Computed values

Q: What does OFR2 give for Lu3SnC (space group Pm-3m)?
A: The unit cell volume (Z = 1) is 103.7 Å³.

Q: What does DFT (r2SCAN) give for monoclinic ordered AgAlSe1.5S0.5 (space group C2, no. 5)?
A: The unit cell volume is 377.9 Å³ and the number of atoms in the cell is 16.